Formula, Space group, Case, Method, Result
Li-Y-Ga compound LiYGa4, No. 187, -, r²SCAN, wavelength at the reflectance minimum 480 nm; reflectance R(λ_dip) 57 %
Ni-Rh-Pt compound NiRh2Pt5, No. 69, -, r²SCAN, number of 3d electrons per nickel atom in filled states 8.7; barycentre of the filled part of the Ni 3d band referenced to the Fermi energy -2.14 eV; number of 4d electrons per rhodium atom in filled states 8.2; barycentre of the filled part of the Rh 4d band referenced to the Fermi energy -2.79 eV; number of 5d electrons per platinum atom in filled states 8.9; barycentre of the filled part of the Pt 5d band referenced to the Fermi energy -3.64 eV
La3RhIn3Ge2 (lanthanum rhodium indium germanide), No. 189, -, r²SCAN, number of 5d electrons per lanthanum atom in filled states 2.2; barycentre of the filled part of the La 5d band referenced to the Fermi energy -2.37 eV; number of 4f electrons per lanthanum atom in filled states 0.2; barycentre of the filled part of the La 4f band referenced to the Fermi energy -1.82 eV; number of 4d electrons per rhodium atom in filled states 8.3; barycentre of the filled part of the Rh 4d band referenced to the Fermi energy -2.46 eV
Cr-Au-Sn compound CrAu14Sn, No. 38, 119Sn Mössbauer effect, r²SCAN, isomeric shift of Sn referred to CaSnO3 or SnO2 2.00 mm/s; electric quadrupole splitting at the tin nucleus 0.92 mm/s; Vzz(Sn) -11.1 ×10²¹ V/m²; Sn-site field-gradient asymmetry parameter 0.10